Computed values

At the mBEEF level, a neutral Pt vacancy (site 4 of 4) in NbPt9Zn2 (space group P4/mmm) (supercell size: 24 atoms) shows a D(E) averaged from about 0.4 eV below to about 0.4 eV above EF of 0.599 states/eV per atom.
According to DFT-r2SCAN, RhIr2Pt (space group P4mm) has a Re(ε) at 633 nm of -29 and an Im(ε) at 633 nm of 33.